[DFT (PBEsol)] Ca-La-Ga-Pb compound CaLaGaPb [Amm2]: density of states within about 0.2 eV of the Fermi level = 0.592 states/eV per atom, mean Fermi velocity = 3.047 10⁵ m/s, shear modulus (Hill average) = 27.19 GPa, Young's modulus (Hill average) = 68.87 GPa, Poisson's ratio (Hill average) = 0.266, longitudinal speed of sound in a polycrystal = 3.627 km/s